{"formula": "LaTe2", "sg": "P4/nmm", "xc": "PBE+D3(BJ)", "conventional cell volume [Å³]": 185.2, "number of atoms in the cell": 6}
{"formula": "Ba2SiGeTe6", "sg": "P1", "xc": "PBEsol", "conventional cell volume (10 atoms) [Å³]": 352.7}
{"formula": "MgCs2I4", "sg": "I4/mmm", "xc": "r2SCAN+rVV10", "volume of the conventional unit cell [Å³]": 629.9, "number of atoms in the cell": 14, "volume per atom [Å³]": 44.99}
{"formula": "Ni3Ta", "sg": "P6_3/mmc", "xc": "SevenNet-0 (machine-learned potential)", "unit cell volume [Å³]": 98.01, "number of atoms in the cell": 8}
{"formula": "Ti3O5", "sg": "C2/m", "xc": "PBEsol", "cell volume V (Z = 4) [Å³]": 340.2, "volume per atom [Å³]": 10.63}
{"formula": "Zr4N4AtI3", "sg": "Fmm2", "xc": "PET-MAD-S 1.6+D3(BJ) (machine-learned potential)", "unit cell volume (48 atoms) [Å³]": 1171, "volume per atom [Å³]": 24.40}
{"formula": "KPt2B2", "sg": "Fddd", "xc": "PBE", "unit-cell volume [Å³]": 648.0, "number of atoms in the cell": 40}
{"formula": "GeSb2O6", "sg": "P312", "xc": "r2SCAN", "conventional cell volume (Z = 1) [Å³]": 111.1, "volume per atom [Å³]": 12.35}
{"formula": "PbH2", "sg": "P4_2/mnm", "xc": "LDA", "volume of the unit cell [Å³]": 84.29, "number of atoms in the cell": 6}
{"formula": "GaMg2", "sg": "P-62m", "xc": "PBEsol", "unit-cell volume [Å³]": 119.5, "number of atoms in the cell": 6}
{"formula": "B4As3N", "sg": "P-43m", "xc": "rev-vdW-DF2", "volume of the conventional unit cell [Å³]": 93.25, "number of atoms in the cell": 8, "volume per atom [Å³]": 11.66}
{"formula": "FeHoO3", "sg": "Pnma", "xc": "PBE+U", "cell volume V (Z = 4) [Å³]": 228.8, "volume per atom [Å³]": 11.44}
{"formula": "RuPdNi2Ge2", "sg": "P4mm", "xc": "r2SCAN", "cell volume [Å³]": 78.87, "number of atoms in the cell": 6}
{"formula": "In3ScS6", "sg": "R3", "xc": "HSE06", "unit cell volume (hexagonal axes) [Å³]": 656.9, "number of atoms in the cell": 30}
{"formula": "MgCdSSe", "sg": "R3m", "xc": "LDA", "volume of the unit cell (hexagonal axes) [Å³]": 295.2, "number of formula units Z": 3}
{"formula": "IrAlCo4Ti2", "sg": "P4/mmm", "xc": "MACE-MPA-0 (machine-learned potential)", "unit-cell volume (8 atoms) [Å³]": 99.97}
{"formula": "Tl2WO6Te", "sg": "R3m", "xc": "r2SCAN", "cell volume V (hexagonal axes) [Å³]": 485.4, "number of formula units Z": 3}
{"formula": "LaPtAu", "sg": "Pmma", "xc": "r2SCAN", "cell volume V (Z = 6) [Å³]": 410.6}
{"formula": "CsAs4O6F", "sg": "P6/mmm", "xc": "optB86b-vdW", "volume of the unit cell [Å³]": 226.9, "number of formula units Z": 1}
{"formula": "NiCuRb2Cl6", "sg": "I4/mmm", "xc": "r2SCAN+U", "cell volume V (Z = 2) [Å³]": 478.0}
{"formula": "NiTiGe4", "sg": "F222", "xc": "HSEsol+SOC", "unit-cell volume [Å³]": 362.2, "number of formula units Z": 4, "volume per atom [Å³]": 15.09}
{"formula": "monoclinic KHCO3", "sg": "P2_1/c", "xc": "PBE0", "cell volume V [Å³]": 316.8, "number of formula units Z": 4}
{"formula": "URhSn5", "sg": "P4/mmm", "xc": "LDA", "unit-cell volume (7 atoms) [Å³]": 154.8}
{"formula": "Dy3Au3P4", "sg": "I-43d", "xc": "r2SCAN", "volume of the unit cell (40 atoms) [Å³]": 799.6}
{"formula": "Mg3CaSe4", "sg": "Cm", "xc": "LDA", "unit-cell volume [Å³]": 444.4, "number of atoms in the cell": 16, "volume per atom [Å³]": 27.77}
{"formula": "Fe2ZrO4", "sg": "Fd-3m", "xc": "PET-OMat-S (machine-learned potential)", "conventional cell volume (Z = 8) [Å³]": 703.0}
{"formula": "YNiSb", "sg": "F-43m", "xc": "MS2", "volume of the conventional unit cell (12 atoms) [Å³]": 250.0, "volume per atom [Å³]": 20.83}
{"formula": "Hg6Cd4Se4TeS5", "sg": "Pm", "xc": "r2SCAN", "volume of the conventional unit cell [Å³]": 563.4, "number of formula units Z": 1}
{"formula": "Hf2CN", "sg": "P-3m1", "xc": "PBEsol", "volume of the conventional unit cell (4 atoms) [Å³]": 47.46}
{"formula": "α-Cd3As2", "sg": "I4_1/acd", "xc": "r2SCANh", "volume of the unit cell (Z = 32) [Å³]": 4136, "volume per atom [Å³]": 25.85}
{"formula": "PtIr4B2", "sg": "R-3m", "xc": "r2SCAN", "conventional cell volume (hexagonal axes, Z = 3) [Å³]": 259.1}
{"formula": "ZnRh2Ta", "sg": "P4/mmm", "xc": "r2SCAN+SOC", "unit cell volume (4 atoms) [Å³]": 58.28}